Simulation summary

Task: estimate the r²SCAN+U result for Fe2VO5F (Pmn21, no. 31).
Answer: net magnetic moment per formula unit 0.00 μB

Q: What does HSE06 hybrid DFT give for strontium ferrate(IV) (Pm-3m, no. 221)?
A: The net magnetic moment per formula unit is 4.0 μB.

Q: What does PBE+U give for FeVF8 (P21)?
A: The net magnetic moment per formula unit is 0.00 μB.

Task: estimate the HSE06+D3 result for beta-copper(I) iodide (P-3m1, no. 164).
Answer: net magnetic moment per formula unit 0.00 μB

Q: What does r²SCAN+U give for silver nickel chloride (AgNi2Cl6) (P-31m, no. 162)?
A: The net magnetic moment per formula unit is 3.00 μB.

Q: What does r2SCAN meta-GGA give for LiY2BCl2 (P-3m1)?
A: The net magnetic moment per formula unit is 0.00 μB.

Q: What does r2SCAN meta-GGA give for intermetallic VNiPt (Imm2, no. 44)?
A: The net magnetic moment per formula unit is 0.00 μB.

Task: estimate the DFT (PBEsol) result for LuCuSi (P63/mmc).
Answer: net magnetic moment per formula unit 0.00 μB